DFT results

[PBEsol] cubic Laves phase YFe2: current-weighted average electron MFP ⟨ℓ⟩ at room temperature = 4.6 nm, transport spin polarization P (majority minus minority) = 0.0 %
[PBEsol] UBi [R-3m]: current-weighted average electron MFP ⟨ℓ⟩ at room temperature = 9.4 nm, transport spin polarization P (majority minus minority) = -23 %
[PBEsol] Fe2NiPt3 [Cmmm]: current-weighted average electron MFP ⟨ℓ⟩ at room temperature = 33 nm, transport spin polarization P (majority minus minority) = 91 %
[PBEsol] Fe8Pt [I4/mmm]: current-weighted average electron MFP ⟨ℓ⟩ at room temperature = 13 nm, transport spin polarization P (majority minus minority) = 73 %
[PBEsol] MnNi4 [Immm]: current-weighted average electron MFP ⟨ℓ⟩ at room temperature = 5.5 nm, transport spin polarization P (majority minus minority) = 14 %